Computed values

CeYAs (I4/mmm, no. 139) by r²SCAN -> unit cell volume 289.7 Å³, number of formula units Z 4, volume per atom 24.14 Å³
SnPt4S3Se7 (P3m1, no. 156) by LDA (remark: doubtful: it relaxed to a cell whose proportions differ from the given one's by over 8%) -> unit cell volume (15 atoms) 297.9 Å³, volume per atom 19.86 Å³